Simulation summary

MgPt3(SO4)6 [R3, rhombohedral] was studied in DFT-r2SCAN, where its in-plane (ab) hole effective mass equals 39 m_e.
Na3TmY2S6 [C2/m, monoclinic] was studied in DFT-r2SCAN, where its mean atomic volume equals 22 Å^3/atom.